Fe2P (P-62m) by vdW-DF-cx -> cell volume V (9 atoms) 95.94 Å³, volume per atom 10.66 Å³
Au2 Mg3 Pt1 (P4/mmm) by MS-PBEl -> cell volume V (Z = 1) 100.8 Å³
La1 Pu1 Rb2 Se4 (P2/m) by r2SCAN+rVV10 -> cell volume V (Z = 1) 261.7 Å³
Bi2 Nb1 O8 V1 (I-4m2) by LAK -> cell volume V 371.1 Å³, number of formula units Z 2